Sc3Ni4Si4 (Immm)
functional: r2SCAN
energy of formation: -0.9 eV per atom

Al10Ga3O17 (Cm)
functional: r2SCAN
energy of formation: -2.9 eV per atom

CrMgCl6 (R-3)
functional: r2SCAN
energy of formation: -1.4 eV per atom

C15H11IO4 (P-1)
functional: r²SCAN+rVV10
energy of formation: -0.2 eV per atom

SbNbO4 (Cmc21)
functional: r²SCAN+rVV10
energy of formation: -2.4 eV per atom

BiSnNi (R-3m)
functional: rVV10
energy of formation: 0.0 eV per atom

Ga2AlN3 (Cm), Cm order with 39% unlike pairs
functional: r²SCAN+rVV10
remark: doubtful: it includes the strain energy of another functional's geometry
energy of formation: -1.1 eV per atom

Bi2Sr3O6 (I4/mmm)
functional: r2SCAN
energy of formation: -2.1 eV per atom